DFT results

* IrSrSi3 [I4mm], 193Ir Mössbauer spectrum: r2SCAN meta-GGA Ir isomer shift δ (vs. Ir metal) 0.79 mm/s
* VNiRuIr [Pmmm], 193Ir Mössbauer spectrum: r2SCAN meta-GGA Ir isomer shift δ (vs. Ir metal) 1.38 mm/s
* Ir2NiHf [P4/mmm], 193Ir Mössbauer spectrum: r2SCAN meta-GGA Ir isomer shift δ (vs. Ir metal) 0.82 mm/s
* IrSc2Si [Amm2], 193Ir Mössbauer spectrum: r2SCAN meta-GGA Ir isomer shift δ (vs. Ir metal) 1.93 mm/s